1. NaFeBr4 [P212121]: r2SCAN+U+rVV10 maximum altermagnetic splitting ΔE$_{max}$ 0.09 eV, average altermagnetic spin splitting 0.009 eV, altermagnetic (AM) stabilisation energy ΔE = min(E$_{non}$-AM) − min(E$_{AM}$) 2.6 meV per magnetic atom
2. Mo2O5 [C2/c]: r2SCAN+U maximum altermagnetic splitting ΔE$_{max}$ 0.85 eV, average altermagnetic spin splitting 0.279 eV